Calculated properties

DFT (r2SCAN) run on InAuPt2Mg2La3 (Amm2, no. 38) finished: Im ε_inter at ħω = 0.5 eV = 78, Im ε_inter at ħω = 0.75 eV = 42, Im ε_inter at ħω = 1 eV = 34, Im ε_inter at ħω = 1.25 eV = 25, Im ε_inter at ħω = 1.5 eV = 25, Im ε_inter at ħω = 2 eV = 19
DFT (r2SCAN) run on ZrIr4Ga3 (P4/mmm) finished: Im ε_inter at ħω = 0.5 eV = 35, Im ε_inter at ħω = 0.75 eV = 22, Im ε_inter at ħω = 1 eV = 18, Im ε_inter at ħω = 1.25 eV = 12, Im ε_inter at ħω = 1.5 eV = 11, Im ε_inter at ħω = 2 eV = 19
DFT (r2SCAN) run on Zr3MoRh2 (P-3m1) finished: Im ε_inter at ħω = 0.5 eV = 84, Im ε_inter at ħω = 0.75 eV = 54, Im ε_inter at ħω = 1 eV = 43, Im ε_inter at ħω = 1.25 eV = 39, Im ε_inter at ħω = 1.5 eV = 38, Im ε_inter at ħω = 2 eV = 23
DFT (r2SCAN) run on Au5GeBi2 (Cm) finished: Im ε_inter at ħω = 0.5 eV = 112, Im ε_inter at ħω = 0.75 eV = 74, Im ε_inter at ħω = 1 eV = 56, Im ε_inter at ħω = 1.25 eV = 48, Im ε_inter at ħω = 1.5 eV = 36, Im ε_inter at ħω = 2 eV = 30